Calculated properties

r2SCAN with HSE06 band edges run on Mg2GeSe4 in Pnma, hydrogen interstitial finished: PL FWHM (300 K, hole capture, initial charge -1) = 0.43 eV